DFT results

Formula	Symmetry	System	Functional	Result	expt.
Na2CaTiO4	I-42m	-	r2SCAN	ΔE_hull 83 meV/atom; cohesive energy 5.25 eV per atom; density 2.68 g/cm³	-
C15 CaNi2	-	-	r2SCAN, harmonic	lowest zone-center optical phonon frequency from r2SCAN (imaginary modes shown as negative) 144 cm^-1; highest zone-centre mode frequency from r²SCAN, neglecting LO–TO splitting 236 cm^-1; lowest cell-doubling phonon frequency (r2SCAN, negative if imaginary) 99 cm^-1; most negative vibrational frequency with the r2SCAN meta-GGA (0 if all frequencies are real) 0 cm^-1; maximum phonon frequency (r2SCAN) 259 cm^-1; average phonon frequency (r2SCAN) 171 cm^-1	-
LaY2Al	Amm2	-	r2SCAN	aluminum 3p occupation number per atom 2.3; occupied Al 3p band centre relative to E_F -1.61 eV	-
1T-SnSe2	P-3m1	-	LDA (VWN)	theoretical minimum direct band gap 0.921 eV	smallest direct gap = 1.97 eV (CdI2 type, single crystal, 77 K, allowed direct transitions, optical absorption edge)
C14H14F3NO2	P-1	-	r2SCAN+rVV10	mean atomic volume 8.9 A^3/atom	-
CaSiTeO6	P312	(0001) surface	r2SCAN	surface energy γ 1.15 J m⁻²	-
BiTeI	P6_3mc	-	r2SCAN+rVV10	theoretical direct band gap with SOC 0.36 eV	BiTeI (P-3m1): band gap = 0.38 eV
La2ZrPt4Ga3	P-4m2	-	r2SCAN	ρλ figure of merit along the worst transport axis 96.8 ×10⁻¹⁶ Ω m²	-